Computed values

## Sb [Im-3m]
DFT-LDA results
volume of the unit cell: 50.98 Å³
number of atoms in the cell: 2

## NaHf2N3 [P-3m1]
vdW-DF-cx results
cell volume (Z = 1): 74.87 Å³

## K2PdS [Cmcm]
HSE06 hybrid DFT results
volume of the unit cell (Z = 4): 406.6 Å³

## WHfS2Se2 [P3m1]
PBE+D3(BJ) results
unit cell volume: 123.1 Å³
number of atoms in the cell: 6

## AlGaAs2 [P3m1]
PET-MAD-S 1.6 (machine-learned potential) results
conventional cell volume: 91.57 Å³
number of formula units Z: 1

## Rb2Cs2Zn4AsP3 [Cm]
DFT (PBEsol) results
unit cell volume (24 atoms): 647.7 Å³

## rock-salt ZrC
DFT (PBE) results
volume of the unit cell (Z = 4): 104.5 Å³

## Ba2Cu2STeSe [Cm]
r2SCAN+D3(BJ)-ATM results
unit-cell volume: 359.3 Å³
number of formula units Z: 2
volume per atom: 25.67 Å³